Computed values

GaAl2N3 (Imm2) by DFT-r2SCAN -> static dielectric constant 8.6
Mg2ZrO4 (Imma) by DFT-PBEsol -> static dielectric constant 13.9
Bi₄Ge₃O₁₂ (bismuth germanate) (I-43d, #220) by HSEsol -> static dielectric constant 14.4; vs observed: static permittivity = 16.4 (eulytite, single crystal, 298 K)
orthorhombic BaSi2 (Pnma) by DFT-PBEsol (remark: doubtful) -> static dielectric constant 20.4
Pm₂O₃ (promethium oxide) (P-3m1, #164) by DFT-r2SCAN -> static dielectric constant 20.0
Cs₂KAl₃F₁₂ (R-3m, #166) by DFT-r2SCAN -> static dielectric constant 6.9
ordered GeSe₀.₈₇₅S₀.₁₂₅ (P-1, #2) by r2SCAN and r2SCAN+rVV10 -> static dielectric constant 18.9
CsI₂ (C2/m, #12) by DFT-PBEsol -> static dielectric constant 10.9
ZnAt₂ (I-42d, #122) by DFT-r2SCAN -> static dielectric constant 7.1
CsAlO₂ (cesium aluminate) (Fd-3m, #227) by DFT-r2SCAN -> static dielectric constant 11.3
Ba₃SeTe₂ (Immm, #71) by DFT-PBEsol -> static dielectric constant 13.9
Mg2SiO4 (Cmc21) by DFT-r2SCAN -> static dielectric constant 15.1; vs observed: Mg2SiO4 (forsterite, Pnma): static permittivity = 6.22 (298 K, at 1 MHz)
SrB2O4 (P21/c) by DFT-r2SCAN -> static dielectric constant 8.4
double perovskite LiBa₂ReO₆ (Fm-3m, #225) by DFT-r2SCAN -> static dielectric constant 24.9
ZnS (zinc sulfide) (P3m1, #156) by DFT-r2SCAN -> static dielectric constant 8.5; vs observed: ZnS (cubic, F-43m): static permittivity = 8 (298 K)
barium tungstate-II by DFT-r2SCAN -> static dielectric constant 16.4; vs observed: BaWO4 (scheelite, I41/a): static permittivity = 8.1 (ceramic, microwave frequency)